Simulation summary

Task: estimate the r2SCAN+rVV10 result for CoNiS$_{4}$ (No. 10).
Answer: magnitude of C$_{Q}$(Co) 27.5 MHz and Co NQR frequency ν$_{NQR}$ (highest line) 5.88 MHz

Q: What does r2SCAN with HSE06 band edges give for the P vacancy (V$_{\mathrm{P}}$) in Mg$_{2}$P$_{4}$SiSn (No. 82)?
A: The ZPL position for hole capture by a center of charge 0 is 1.21 eV, the relaxation energy E$_{rel}$ (hole capture, initial charge 0) is 0.33 eV, the average phonon energy ⟨ħω⟩ for hole trapping at a defect of charge 0 is 28 meV, the lower bound on the HR factor for hole capture at charge 0 is 12.1, the classical activation barrier to radiationless hole capture at a centre of charge 0 is 0.58 eV and the free-to-bound emission peak (radiative hole capture, initial q = 0) is 0.88 eV.